Al₃Mo₂ (I4/mmm), +1.2% (001) biaxial strain; r2SCAN meta-GGA; lattice constant a 3.367 Å; lattice constant c 13.66 Å; density 5.853 g/cm³; mean distance to the nearest neighbour 2.613 Å; shortest distance from Al to its first shell of neighbours 2.679 Å; longest distance from Al to its first shell of neighbours 2.894 Å
AlGaInN₃ (Cm); r2SCAN meta-GGA; lattice constant a 10.85 Å; lattice constant b 3.248 Å; lattice constant c 4.629 Å; density 5.707 g/cm³; mean distance to the nearest neighbour 1.941 Å; β of the conventional cell 115.2 °
zinc-blende BiIn; r2SCAN meta-GGA; lattice constant a 6.754 Å; density 6.979 g/cm³; mean distance to the nearest neighbour 2.925 Å; mean distance from Bi to its 4 nearest neighbours 2.925 Å
CsBe4P3 (P4/mmm), at 8 GPa; HSE06 hybrid DFT; lattice constant a 3.554 Å; lattice constant c 9.579 Å; density 3.594 g/cm³; mean distance to the nearest neighbour 2.291 Å; shortest distance from Be to its first shell of neighbours 2.116 Å; longest distance from Be to its first shell of neighbours 2.729 Å
KLiZn3O4 (Cm), +0.5% biaxial strain in the (001) plane; r2SCAN meta-GGA; lattice constant a 11.58 Å; lattice constant b 3.338 Å; lattice constant c 8.096 Å; density 4.576 g/cm³; mean distance to the nearest neighbour 2.030 Å; shortest distance from K to its first shell of neighbours 2.817 Å
Ba₂O₈V₂Zn (P2₁/c); revPBE+D3; lattice constant a 7.931 Å; lattice constant b 16.197 Å; lattice constant c 6.199 Å; cell angle β 90.38 degrees
InPSTe₃ (P1); r2SCAN meta-GGA; lattice constant a 6.210 Å; lattice constant b 6.334 Å; lattice constant c 6.688 Å; density 4.638 g/cm³; mean distance to the nearest neighbour 2.355 Å; mean distance from Te to its nearest neighbour 2.495 Å
1T-HfTe2 (P-3m1); revTPSS; lattice constant a 3.893 Å; lattice constant c 6.803 Å; vs experimental value: a = 3.95, c = 6.66 Å (hexagonal)
vysotskite (PdS); r2SCAN-L; lattice constant a 6.511 Å; lattice constant c 6.677 Å; vs experimental value: a = 6.43, c = 6.63 Å (tetragonal)
AlB2-type B₂Nb; r2SCANh; lattice constant a 3.101 Å; lattice constant c 3.301 Å; vs experimental value: a = 3.089, c = 3.3 Å (ε, AlB2 type)
Co2CrGaO6 (R3), +0.8% biaxial strain in the (0001) plane; DFT (PBEsol); lattice constant a 4.896 Å; lattice constant c 13.05 Å; density 6.172 g/cm³; mean distance to the nearest neighbour 1.912 Å; shortest distance from Cr to its first shell of neighbours 1.933 Å; longest distance from Cr to its first shell of neighbours 1.966 Å
ordered Zr₀.₅Ti₀.₅N (P3̄m1); r2SCAN meta-GGA; lattice constant a 3.064 Å; lattice constant c 10.63 Å; density 6.424 g/cm³; mean distance to the nearest neighbour 2.202 Å